{"compound": "Sn7InCd7Cu16GdTe24S8", "space_group": "#8", "method": "r2SCAN+rVV10", "mean atomic volume [Å³/atom]": 27.4}
{"compound": "AlRh6LaGe3", "space_group": "#187", "method": "r2SCAN", "mean atomic volume [Å³/atom]": 15.7}